Simulation summary

compound & space group & method & result \\
\hline
cubic Cs3TeO4F & No. 215 & rMS-RPBEl & unit cell volume 266.7 Å³; number of formula units Z 1 \\
orthorhombic Cu2SiS2Se & No. 44 & DFT (PBEsol) & unit cell volume (12 atoms) 218.2 Å³ \\
orthorhombic Ru3Rh & No. 44 & DFT (PBEsol) & cell volume 106.9 Å³; number of atoms in the cell 8 \\
tetragonal ordered GeHgS0.5Te1.5 & No. 123 & SevenNet-0 (machine-learned potential) & unit cell volume (8 atoms) 218.0 Å³; volume per atom 27.25 Å³ \\
tetragonal Zr2IrGa2 & No. 127 & DFT (r2SCAN) & unit cell volume (10 atoms) 175.0 Å³; volume per atom 17.50 Å³ \\
monoclinic Na3LiCrSbO6 & No. 5 & r²SCAN+U & unit cell volume 256.3 Å³; number of formula units Z 2 \\
rhombohedral SnGeSb2Se5 & No. 160 & DFT (LDA) & unit cell volume (hexagonal axes, Z = 3) 684.7 Å³ \\
tetragonal Pb2CdSSe2 & No. 107 & DFT (r2SCAN) & cell volume V (Z = 2) 319.1 Å³; volume per atom 26.60 Å³ \\
alpha-quartz SiO2 & - & non-SCC DFTB (tight binding) & volume of the conventional unit cell (Z = 3) 110.7 Å³; volume per atom 12.30 Å³ \\
trigonal SrLaZn2Si2 & No. 164 & DFT (r2SCAN) & cell volume (6 atoms) 139.1 Å³; volume per atom 23.18 Å³ \\
ZrAsSe & Immm & DFT (r2SCAN) & cell volume V 247.8 Å³; number of atoms in the cell 12 \\
orthorhombic Cs2HgCl4 & No. 62 & revTPSS & unit cell volume 1087 Å³; number of atoms in the cell 28 \\
Ba4Cr2WMoO12 & R-3m & DFT (r2SCAN) & conventional cell volume (hexagonal axes) 772.2 Å³; number of formula units Z 3; volume per atom 12.87 Å³ \\
Sr3La4Se8 & C2/m & r²SCAN+rVV10 & unit cell volume 922.5 Å³; number of atoms in the cell 30; volume per atom 30.75 Å³ \\
monoclinic NbW4 & No. 12 & DFT (PBEsol) & conventional cell volume 159.7 Å³; number of atoms in the cell 10; volume per atom 15.97 Å³ \\
trigonal CaAl2Si2O8 & No. 147 & r²SCAN+D3(BJ)-ATM & conventional cell volume 165.3 Å³; number of atoms in the cell 13; volume per atom 12.71 Å³ \\